derived from G₀W₀@HSE06 predicts that YSb3S6 (P2_1/m, no. 11) has a G₀W₀ quasiparticle gap opening relative to HSE06 of 0.35 eV.